DFT results

1. Ce7Y2Pt2Pa2O24 (space group Immm), (123) surface: DFT-r2SCAN E_ads(NH3) on a metal or metalloid ion -2.37 eV
2. samarium chromite (space group Pnma), (121) facet: r2SCAN+U E_ads(NH3) on a metal or metalloid ion -1.44 eV
3. ZnInAlO4 (space group Imma), (110) facet: DFT-r2SCAN E_ads(NH3) on a metal or metalloid ion -1.13 eV